Computed values

When tetragonal FeGe2Mo5 in P-4m2 is calculated with PBEsol+DMFT, the γel is 28.384 mJ/(mol K²).
When orthorhombic Au2BaIn in Pnma is calculated with r2SCAN, the energy above hull (E_hull) is 42 meV atom⁻¹, the crystal binding energy relative to isolated atoms is 3.50 eV/atom, the DOS at EF is 0.30 per eV per atom, the γ_bare is 2.80 mJ/(mol K²), the mass per unit volume is 9.98 g/cm3 and the formation enthalpy with spin-orbit coupling is -0.673 eV/atom.
We ran r2SCAN on orthorhombic GaOSc3 in Cmcm and found that its heat capacity Cv at 50 K is 18.0 J/(mol K), its heat capacity Cv at 100 K is 57.5 J/(mol K), its heat capacity Cv at 200 K is 98.0 J/(mol K), its heat capacity Cv at 298 K is 111.0 J/(mol K), its heat capacity Cv at 600 K is 121.0 J/(mol K) and its heat capacity Cv at 1000 K is 123.5 J/(mol K).
When monoclinic Cu3Ni2Rh in P21/m is calculated with r2SCAN, the energy above hull (E_hull) is 94 meV atom⁻¹, the crystal binding energy relative to isolated atoms is 4.31 eV/atom, the DOS at EF is 0.81 per eV per atom, the γ_bare is 11.46 mJ/(mol K²) and the mass per unit volume is 9.71 g/cm3.